[rVV10] In₂Ag₁₂AlGa (I4/mmm, tetragonal): unit cell volume = 594.2 Å³, number of atoms in the cell = 32, volume per atom = 18.57 Å³
[DFT-PBEsol] perovskite KZnF3 (Pm-3m): unit cell volume = 66.28 Å³, number of atoms in the cell = 5, volume per atom = 13.26 Å³
[MACE-MPA-0 (machine-learned potential)] SmYCo (Immm): conventional cell volume (12 atoms) = 301.9 Å³
[SevenNet-l3i5 (machine-learned potential)] ScCoPdAl (F4̄3m, cubic): cell volume V = 239.8 Å³, number of atoms in the cell = 16, volume per atom = 14.99 Å³
[DFT-PBE] SiGeO4 (Cmmm): cell volume = 105.4 Å³, number of formula units Z = 2, volume per atom = 8.787 Å³
[DFT-r2SCAN] GePo₇O₁₆ (C2/c, monoclinic): unit cell volume (96 atoms) = 1345 Å³
[PET-MAD-S 1.6 (machine-learned potential)] SnGe₃ (P3m1, trigonal): unit-cell volume = 208.8 Å³, number of formula units Z = 2
[PET-OMat-S (machine-learned potential)] double perovskite Ca₂FeOsO₆: unit cell volume (20 atoms) = 234.3 Å³, volume per atom = 11.72 Å³
[r2SCAN+rVV10] Ti2Se5 (C2/m): unit cell volume (Z = 4) = 643.7 Å³, volume per atom = 22.99 Å³
[DFT-r2SCAN] Ca₃Al₂Ge₂ (Immm, orthorhombic): unit-cell volume (Z = 2) = 347.3 Å³, volume per atom = 24.81 Å³
[DFT-r2SCAN] Hf₂N₂Se (P6₃/mmc, hexagonal): cell volume (Z = 2) = 149.3 Å³, volume per atom = 14.93 Å³
[DFT-PBE] SrRh2B2 (Fddd): volume of the unit cell (40 atoms) = 611.2 Å³
[vdW-DF2] Ru2Pt (P-62m): volume of the unit cell = 93.95 Å³, number of atoms in the cell = 6
[r2SCAN+D4] Hg2AsI (Pmma): unit cell volume = 530.1 Å³, number of atoms in the cell = 16
[DFT-PBE] Cu₂InGaO₄ (P3̄m1, trigonal): unit cell volume = 102.4 Å³, number of formula units Z = 1
[HISS] Sr₄Ir₄AlGaSi₂ (I4mm, tetragonal): volume of the unit cell = 568.1 Å³, number of formula units Z = 2
[BEEF-vdW] Ta₂MoOs (Fm3̄m, cubic): volume of the unit cell = 263.8 Å³, number of formula units Z = 4, volume per atom = 16.49 Å³
[PET-OMat-S (machine-learned potential)] BeZnS2 (Cm): cell volume V (Z = 4) = 274.3 Å³
[DFT-HSE06] Np (P4/nmm, tetragonal): volume of the conventional unit cell = 71.08 Å³, number of atoms in the cell = 4
[DFT-r2SCAN] Ta4WMo3N8 (C2/m): unit cell volume = 333.2 Å³, number of formula units Z = 2
[PET-OMat-S+D3(BJ) (machine-learned potential)] cubic CsGeBr3 (Pm-3m): unit-cell volume = 170.0 Å³, number of atoms in the cell = 5
[DFT-r2SCAN] LaTaO4 (I41/a): cell volume V (Z = 4) = 339.4 Å³, volume per atom = 14.14 Å³
[PET-MAD-S 1.6 (machine-learned potential)] ZrGeO₄ (Cmmm, orthorhombic): cell volume = 133.0 Å³, number of atoms in the cell = 12
[DFT-r2SCAN] Au7In2SnSb2 (C2/m): volume of the unit cell (24 atoms) = 548.6 Å³, volume per atom = 22.86 Å³